First-principles data

ZnGeP2 (P-4m2), +3% biaxial strain in the (001) plane
functional: PBEsol
calculated band gap: 0.00 eV
measured: unstrained ZnGeP2 (I-42d): band gap 2.2 eV

Pr$_2$Pt$_2$O$_7$ pyrochlore
functional: HSE06
remark: 4f levels left out
calculated band gap: 2.60 eV